Simulation summary

Calculations on MgTe [P-3m1] with PET-OMat-S+D3(BJ) (machine-learned potential) yield a unit-cell volume of 127.2 Å³ and a number of atoms in the cell of 4.
Calculations on ScAlB2N4 [Pm] with LDA yield a unit-cell volume of 66.45 Å³, a number of atoms in the cell of 8 and a volume per atom of 8.306 Å³.
With PBE, we obtain for cobalt chloride [R-3m] a unit-cell volume (hexagonal axes, 9 atoms) of 218.2 Å³.
Calculations on Mn3Fe5B4 [Cmmm] with r2SCAN yield a unit-cell volume (Z = 4) of 447.8 Å³.
Calculations on LaCrTeO6 [P-31c] with r²SCAN+U yield a unit-cell volume of 241.6 Å³ and a number of atoms in the cell of 18.
Calculations on W6RuCo [Pm-3] with HSE06 yield a unit-cell volume of 119.2 Å³ and a number of formula units Z of 1.
With rev-vdW-DF2, we obtain for niobium disulfide [Pa-3] a unit-cell volume (12 atoms) of 223.4 Å³ and a volume per atom of 18.62 Å³.
With r2SCAN, we obtain for PbTa2S3 [P-6m2] a unit-cell volume of 118.6 Å³, a number of atoms in the cell of 6 and a volume per atom of 19.77 Å³.
With HSE06+D3, we obtain for PbBi2S4 [Pnma] a unit-cell volume (Z = 4) of 665.0 Å³.
Calculations on zirconium nitride fluoride [R-3m] with r²SCAN+D4 yield a unit-cell volume (hexagonal axes) of 210.8 Å³ and a number of formula units Z of 6.
With SCAN, we obtain for Rh [R-3m] a unit-cell volume (hexagonal axes) of 121.7 Å³, a number of atoms in the cell of 9 and a volume per atom of 13.52 Å³.
Calculations on Mn2CoGa [Fm-3m] with r2SCAN yield a unit-cell volume of 208.2 Å³, a number of atoms in the cell of 16 and a volume per atom of 13.01 Å³.
With r2SCAN, we obtain for Ta7Si [P4/mmm] a unit-cell volume (32 atoms) of 558.4 Å³.
With LDA, we obtain for tellurium disulfide [P4_12_12] a unit-cell volume of 287.3 Å³ and a number of formula units Z of 4.
Calculations on D019 MoRh3 [P6_3/mmc] with PET-OMAD-S (machine-learned potential) yield a unit-cell volume of 110.1 Å³, a number of atoms in the cell of 8 and a volume per atom of 13.77 Å³.
With PBEsol, we obtain for MoNiCu2 [P4mm] a unit-cell volume of 48.24 Å³ and a number of formula units Z of 1.
With HSE06, we obtain for Rh4As4Se3S [Cm] a unit-cell volume of 422.7 Å³, a number of formula units Z of 2 and a volume per atom of 17.61 Å³.
With r2SCAN, we obtain for cobalt monogermanide [Pnma] a unit-cell volume (8 atoms) of 104.4 Å³.
Calculations on PtZn8 [I4/mmm] with HSE06 yield a unit-cell volume of 261.7 Å³, a number of atoms in the cell of 18 and a volume per atom of 14.54 Å³.
With PBE, we obtain for BeAl2O4 [P-4] a unit-cell volume of 59.64 Å³ and a number of atoms in the cell of 7.
With PET-OMAD-S (machine-learned potential), we obtain for RbAgTl2BrCl3 [Pm] a unit-cell volume of 252.9 Å³, a number of formula units Z of 1 and a volume per atom of 31.61 Å³.
Calculations on Ba4SrSn5O15 [R-3m] with r2SCAN yield a unit-cell volume (hexagonal axes) of 1047 Å³, a number of formula units Z of 3 and a volume per atom of 13.96 Å³.
Calculations on V3AlN [Pm-3m] with r2SCAN yield a unit-cell volume of 61.75 Å³ and a number of atoms in the cell of 5.
With r2SCAN, we obtain for FeCuN [P4/nmm] (remark: doubtful) a unit-cell volume (Z = 2) of 62.03 Å³ and a volume per atom of 10.34 Å³.